Computed values

At the r2SCAN level, NbNi7Pt4 (space group No. 2) shows a net spin moment of 0.39 Bohr magnetons per atom.
According to r2SCAN, Mo3TaW8 (20-1) (space group No. 12) (W-terminated, with W, W, W, Mo and W beneath) has a workfunction of 4.15 eV.
According to r2SCAN, Cu4MgO3 (space group C2/c) has a mass density of 5.61 g/cm3 and a cohesive energy of 4.23 eV atom⁻¹.
At the PET-OMat-S (machine-learned potential) level, ScZn3 (space group No. 194) shows a formation energy per atom of -0.32 eV atom⁻¹.
According to PBEsol, Au8GaZn2 (space group No. 12) has a compression modulus of 135 GPa.
At the r²SCAN+rVV10 level, melt-quenched amorphous germanium-antimony-tellurium (36 at.% Ge, 30 at.% Sb and 34 at.% Te) (remark: a learned potential made the glass) shows a ρ of 5.639 g/cm3, a modulus of elasticity of 28.588 GPa, a mean coordination number of 3.103, a mean bond length ⟨d⟩ of 2.715 Å and a formation energy of 0.091 eV atom⁻¹.
At the r²SCAN+rVV10 with HSE06 band edges level, orthorhombic Rh2S3(100) on an orthorhombic YCuS2(100) substrate shows a valence band lineup (Rh2S3 measured from YCuS2) of 0.28 eV and a conduction band lineup (Rh2S3 measured from YCuS2) of -1.22 eV.
According to r²SCAN+rVV10, In3AsP2 (space group Cc) has a hole effective mass m_h* at 7° from the (001) normal of 0.40 m₀, a m* of holes at 7° from the a-axis of 0.50 m₀ and a b-axis hole effective mass of 0.53 m₀.
At the r2SCAN level, ZnSe2O5 (space group Pbcn) shows an average on-site force constant of Zn of 120 N/m, an average on-site force constant of Se of 502 N/m and an average on-site force constant of O of 220 N/m.
At the the study of doping limits (r²SCAN+rVV10, against HSE06's band edges) level, AlAs6Ga3In2 (space group No. 7) shows an n-type doping limit below the conduction band minimum of -0.45 eV and an E_F − E_V at the p-type doping limit of -0.54 eV.
At the r2SCAN level, CeF5Li (space group No. 88) shows a main component V_zz of the EFG tensor at Li of 0.085 ×10²¹ V/m², a Li-site field-gradient asymmetry parameter of 1, an abs(C_Q) for Li of 0.083 MHz, a highest Li NQR frequency of 0.048 MHz, a main component V_zz of the EFG tensor at Ce of -12.7 ×10²¹ V/m² and a Ce-site field-gradient asymmetry parameter of 0.95.
According to r²SCAN+rVV10, CuGe4Hf2 (061) (space group No. 63) has a surface energy per unit area of 1.61 J m-2.
At the r²SCAN+rVV10 level, C6H14O6 (space group P21) shows a modulus of rigidity (G) of 9.7 GPa, a modulus of elasticity of 25.6 GPa, a ν of 0.32, a mass density of 1.59 g/cm3, a bulk modulus (K) of 22.6 GPa and a universal elastic anisotropy (A_U) of 1.9.
At the r2SCAN level, full-Heusler Co2SiZr shows a site magnetic moment (max.) of 1.20 Bohr magnetons, a magnetization of 0.44 T, a magnitude of the spin polarisation P at the Fermi energy of 100 % and a ferromagnetic stabilization energy relative to the lowest competing magnetic order of 145 meV per magnetic atom.
At the r²SCAN+rVV10 with HSE06 band edges level, orthorhombic Si2CN4(100) on a cubic In2O3(100) substrate shows a valence band lineup (Si2CN4 measured from In2O3) of 0.38 eV and a conduction band lineup (Si2CN4 measured from In2O3) of 3.54 eV.
According to r²SCAN+U, vanadium sesquioxide (space group No. 45) (remark: without LO-TO splitting) has an ω_max(Γ) of 675 cm⁻¹.